DFT (r2SCAN) run on Ba2BiO11V3 (space group P2_1/c, no. 14) finished: elastic constant C44 = 24.6 GPa, elastic constant C55 = 11.9 GPa, elastic constant C66 = 24.1 GPa, elastic constant C15 = 0.3 GPa, elastic constant C25 = 0.2 GPa, elastic constant C35 = 0.6 GPa